Calculated properties

[PBE] Mn₄Zr₃Si₆ [I4/mmm] (remark: another spin order may be lower): magnetic moment = 7.62 μB/formula unit
[r2SCAN+rVV10] MgAl₂Ge₂Se₆ [I4̄2m]: total magnetic moment per formula unit = 0.00 μB
[PBE] L10 FePt: magnetic moment = 3.20 μB per formula unit
[rSCAN] NbMn₄Al [F4̄3m] (remark: other calculations of this phase find no net moment): magnetic moment = 12.15 μB per formula unit